Calculated properties

1. Ba7In13 (space group #164): r²SCAN (remark: metallic, and in good metals electrons carry most of the heat) B/G ratio 1.58, longitudinal sound velocity 3.21 km s⁻¹, transverse acoustic velocity 1.88 km s⁻¹, average speed of sound 2.09 km s⁻¹, Debye characteristic temperature 195 K, minimum lattice contribution to the thermal conductivity 0.38 W/(m·K)
2. C2H6N2O2 (space group P21/c): r²SCAN+rVV10 shifted to the HSE06 gap energy at which direct absorption first reaches 1 per micrometre 6.71 eV, calculated absorption onset relative to the band gap 0.23 eV, energy at which direct absorption first reaches 10 per micrometre 6.94 eV, absorption coefficient at 589 nm from direct transitions 0.00 per μm, limiting efficiency of a 0.5-micrometre-thick solar cell based on the direct absorption spectrum 0.0 %
3. Ca4PdAg2 (space group #166): r²SCAN energy width ΔE of the hyperbolic window 0.00 eV, avg. Im ε_inter for λ from 800 to 2500 nm 44
4. Mo2Rh3Ir3 (space group #38): r²SCAN DOS(EF) (with SOC) 0.67 per eV per atom
5. Na8VP4 (space group #227): r²SCAN mean net atomic charge of Na from Bader analysis 0.80 e, mean net atomic charge of V from Bader analysis 1.18 e, mean net atomic charge of P from Bader analysis -1.89 e
6. LaZnGa2Al4 (space group #123): GGA-PBEsol lowest optical phonon frequency at Γ (imaginary shown as negative) 66.89 cm^-1, phonon-limited in-plane resistivity ρab at room temperature 14.79 μΩ·cm, ρph(300 K) along c 35.56 μΩ·cm, electron-phonon coupling strength λ 0.328, mean free path le of conduction electrons at room temperature 10.59 nm
7. Mn3Pd3Au2 (space group Pmmm): r²SCAN net magnetization 0.6 Bohr magnetons per atom
8. MgPdCuZn (space group #216): r²SCAN imaginary part of the dielectric constant due to interband transitions at 0.5 eV 32, imaginary part of the dielectric constant due to interband transitions at 0.75 eV 7.5, imaginary part of the dielectric constant due to interband transitions at 1 eV 3.4, imaginary part of the dielectric constant due to interband transitions at 1.25 eV 1.8, imaginary part of the dielectric constant due to interband transitions at 1.5 eV 1.1, imaginary part of the dielectric constant due to interband transitions at 2 eV 0.78
9. RhPtSb6 (space group #12): r²SCAN+rVV10 mean Bader atomic volume of rhodium 19.8 Å3, mean Bader atomic volume of platinum 23.5 Å3, mean Bader atomic volume of antimony 26.8 Å3
10. V8Cr2Co (space group #12): r²SCAN spectral reflectance R(λ) at 450 nm 55 %, spectral reflectance R(λ) at 550 nm 59 %, spectral reflectance R(λ) at 633 nm 62 %, spectral reflectance R(λ) at 650 nm 63 %
11. LBO (LiB3O5): r²SCAN C44 74.0 GPa, C55 87.6 GPa, C66 42.3 GPa
12. Ti3Ta2Nb3 (space group #71): r²SCAN DOS(EF) (with SOC) 1.40 per eV per atom, cohesive energy with SOC 5.93 eV per atom
13. Ti2FeIrCo2Al2 (space group #115): GGA-PBEsol elastic stiffness c13 186.9 GPa, elastic stiffness c33 278.3 GPa, elastic stiffness c44 131.5 GPa, largest on-site spin moment 0.467 μ_B, VRH Poisson's ratio 0.318, polycrystalline longitudinal elastic wave velocity vl 6.212 km s⁻¹
14. hexagonal aluminum nitride (10-10)/monoclinic InGa3N4(010) [wurtzite (11-20)] heterojunction: r²SCAN+rVV10 with HSE06 band edges valence band offset (film relative to the substrate) -0.743 eV, conduction band offset (film relative to the substrate) 2.71 eV
15. Zn4SeTe3 (space group #160): M06-2X calculated minimum direct band gap 4.274 eV
16. cubic HfV2O7 (space group #205), holes: r²SCAN + SOC (remark: The holes are so heavy that they may hop rather than move in bands, which the calculation assumes) maximum power factor per unit relaxation time (PF/τ) at room temperature 14 ×10¹⁰ W/(m K² s)
17. Sr2CoFeO6 (space group #65): r²SCAN+U ε1 at 633 nm 0.82, imaginary dielectric function ε2(633 nm) 9.2
18. ZrTiW2Si8 (space group #21), neutral W vacancy defect, 24-atom cell, chemical potentials of the pure elements: OFR2 (remark: doubtful: it includes the strain energy of another functional's geometry) defect formation energy 2.6 eV
19. delafossite CuInO2, Pd on the In site, 1 out of 7: r²SCAN substitution energy E_sub 3.6 eV
20. BeAt2O6 (space group #4): r²SCAN calculated band gap 3.1 eV
21. Zr2VSi (space group P21/m): r²SCAN ρ 5.80 g/cm3, energy relative to competing phases 184 meV per atom, cohesive energy (E_coh) 5.62 eV per atom, Fermi-level density of states 0.55 per eV per atom
22. La6Pt2N(100) slab (space group #14): r²SCAN surface energy per unit area 0.8 J/m^2
23. NaTiO2 (space group #12): r²SCAN+U mean net atomic charge of Na from Bader analysis 0.86 e, mean net atomic charge of Ti from Bader analysis 2.00 e, mean net atomic charge of O from Bader analysis -1.43 e
24. YCuS2 (space group #10), 300 K: r²SCAN wavenumber below which modes carry 50% of the heat in a polycrystal with 100 nm grains 53 cm^-1, wavenumber below which modes carry 90% of the heat in a polycrystal with 100 nm grains 148 cm^-1
25. Sc4OsCu2Ga (space group R-3m): r²SCAN ε1 at 633 nm 5.9, imaginary dielectric function ε2(633 nm) 11
26. Co2Ni (space group Cmcm): r²SCAN Fermi-level DOS projected onto Co 3d orbitals (per eV per Co atom) 0.56, Fermi-level DOS projected onto Ni 3d orbitals (per eV per Ni atom) 0.62
27. NiRhZnGa (space group #216): r²SCAN nickel 3d occupation number per atom 9.0, DOS-weighted average of E − EF over occupied Ni 3d states -2.09 eV, rhodium 4d occupation number per atom 8.6, DOS-weighted average of E − EF over occupied Rh 4d states -3.06 eV, zinc 3d occupation number per atom 10, DOS-weighted average of E − EF over occupied Zn 3d states -7.72 eV
28. K3InV2Cl9 (space group P-3m1): r²SCAN+U+rVV10 me* 4.40 m0
29. Mg4RhIrIn2 (space group #187): r²SCAN DOS(EF) (with SOC) 0.47 per eV per atom
30. Mg4GeSiO8 (space group #156): rigid-ion Morse (force field) arithmetic mean of the Voigt and Reuss shear moduli 49.32 GPa, Young's modulus E in the Hill approximation 128.7 GPa, elastic stiffness c11 145.7 GPa, elastic stiffness c12 80.87 GPa, elastic stiffness c13 64.83 GPa, elastic stiffness c33 311.9 GPa
31. RbLiCrO4 (space group #173): r²SCAN ΔEf -2.2 eV per atom
32. Ag4Mo5O17 (space group #2): r²SCAN hole band mass in a direction inclined at 14° to [100] 1.4 m0, effective hole mass along a direction 14 degrees from the crystallographic b axis 3.6 m0, mh* (16° from c*) 20 m0